Q: What does r2SCAN give for rhombohedral copper osmium fluoride (CuOsF<sub>6</sub>) (R-3, rhombohedral)?
A: The magnitude of the Cu spin magnetic moment with spin-orbit coupling is 0.46 μB, the magnitude of the Os spin magnetic moment with spin-orbit coupling is 1.16 μB and the net spin moment with SOC is 2.90 μB per formula unit.

Q: What does r2SCAN give for rhombohedral intermetallic La<sub>3</sub>Ir<sub>2</sub> (R-3, rhombohedral)?
A: The elastic stiffness constant C<sub>11</sub> is 87.7 GPa, the elastic stiffness constant C<sub>12</sub> is 61.2 GPa, the elastic stiffness constant C<sub>13</sub> is 58.3 GPa, the elastic stiffness constant C<sub>33</sub> is 83.5 GPa, the elastic stiffness constant C<sub>44</sub> is 17.5 GPa and the elastic stiffness constant C<sub>14</sub> is -1.9 GPa.

Q: What does r2SCAN give for AgPdF6 (P-1)?
A: The normalized volume derivative of the magnetic moment, (V/M)(dM/dV) is 0.14 and the hydrostatic bulk modulus is 34.1 GPa.

Q: What does PBEsol give for a thin (11-20)-oriented layer of intermetallic TiZnGa (with a thickness of about 8 Å)?
A: The density of states within about 0.2 eV of the Fermi energy is 0.712 states/eV per atom.